Calculated properties

Calculations on magnesium boron nitride (Mg3BN3) (P63/m, No. 176) with a learned potential, quasi-harmonic to first order, at constant pressure, on a structure that the potential relaxed and DFT didn't yield a constant-pressure heat capacity at 300 K from a machine-learning potential of 111.3 J/(mol K).
Calculations on MgIr2Ga intermetallic (Fm-3m, No. 225) with a learned potential, quasi-harmonic to first order, at constant pressure, on a structure that the potential relaxed and DFT didn't yield a constant-pressure heat capacity at 300 K from a machine-learning potential of 93.2 J/(mol K).
Calculations on W5SiB2 (I4/mcm) with a learned potential, quasi-harmonic to first order, at constant pressure, on a structure that the potential relaxed and DFT didn't yield a constant-pressure heat capacity at 300 K from a machine-learning potential of 169.6 J/(mol K).
Calculations on Ce4Rh3 intermetallic (I-43d, No. 220) with a learned potential, quasi-harmonic to first order, at constant pressure, on a structure that the potential relaxed and DFT didn't yield a constant-pressure heat capacity at 300 K from a machine-learning potential of 173.6 J/(mol K).